Calculated properties

Calculations on InGa3AsSb3 in R3m with HISS yield an electronic density of states near the Fermi level (within about 0.4 eV) of 0.033 states/eV per atom.
With DFT-r2SCAN, we obtain for Ba₂Zn(P₃O₉)₂(O₂)₅ in #15 an energy separation between the spin-up and spin-down valence band maxima of 0.00 eV and an energy separation between the spin-up and spin-down conduction band minima of 3.15 eV.
Calculations on CuScSnTe₂Se in #63 with DFT-r2SCAN yield a mass density of 6.26 g/cm³.
With r²SCAN+rVV10, we obtain for V₂MoCrN₄ in #187 a cell volume per atom of 8.8 Å3/atom.